Calculated properties

compound; symmetry; case; method; median free path (heat carriers) [nm]; median speed (heat carriers) [km/s]; median lifetime (heat carriers) [ps]
VRh₃; Pm3̄m; temp. 600 K; r2SCAN meta-GGA; 6.3; 2.3; 2.6
SrTm₂O₄; Pnma; temp. 300 K; r2SCAN meta-GGA; 33; 2.6; 11
zircon-type EuCrO₄; -; temp. 600 K; r2SCAN meta-GGA; 19; 2.9; 6.4
PbFeP₂O₇; P2₁/c; temp. 600 K; r²SCAN+U; 5.5; 1.9; 2.8
Zn2GaO2N; Cmc21; at 300 K; r2SCAN meta-GGA; 200; 3.0; 61
MgCd₄Se₅; R3m; temp. 300 K; r²SCAN+rVV10; 83; 1.8; 43
cubic spinel zinc germanate; -; temp. 600 K; r2SCAN meta-GGA; 25; 3.5; 5.8
LuAlO3; Pnma; at 600 K; r2SCAN meta-GGA; 32; 3.2; 8.5
BaCaAl₄O₈; Imm2; temp. 300 K; r2SCAN meta-GGA; 18; 2.8; 6.8
Ca(ClO2)2; Ccce; at 300 K; r²SCAN+rVV10; 16; 2.7; 4.9
niningerite (magnesium sulphide); -; temp. 300 K; r2SCAN meta-GGA; 18; 4.0; 4.8
Cu₂Mg₁₁O₁₃; C2/m; temp. 600 K; r2SCAN meta-GGA; 17; 4.4; 4.1